First-principles data

Ca<sub>3</sub>Sr<sub>2</sub>Ba (space group P4/mmm) was studied in PET-MAD-S 1.6 (machine-learned potential), where its E<sub>f</sub> equals 0.0 eV per atom.
Within r2SCAN, Au<sub>2</sub>Ag<sub>3</sub>Pd (space group P6/mmm) is found to have an E<sub>f</sub> of 0.0 eV per atom.
Nb3Mo3Al2 (space group R32) was studied in r2SCAN, where its E<sub>f</sub> equals -0.3 eV per atom.
Within HSE06, ZnPb<sub>3</sub>Se<sub>4</sub> (space group R-3m) is found to have an E<sub>f</sub> of -0.6 eV per atom.
PbSrH<sub>2</sub>O<sub>2</sub>ClBr (space group P3m1) (superlattice with 1/1 periodicity) was studied in PBEsol, where its E<sub>f</sub> equals -1.6 eV per atom.
Within LDA, W<sub>2</sub>TaS<sub>5</sub>Se (space group Cm) is found to have an E<sub>f</sub> of -1.0 eV per atom.
IrMg<sub>2</sub>Si<sub>2</sub> (space group P4/mbm) was studied in HSE06 (remark: doubtful: it includes the strain energy of another functional's geometry), where its E<sub>f</sub> equals -0.5 eV per atom.
Within r2SCAN, Ba2Sr(PO4)2 (space group R-3m) is found to have an E<sub>f</sub> of -3.1 eV per atom.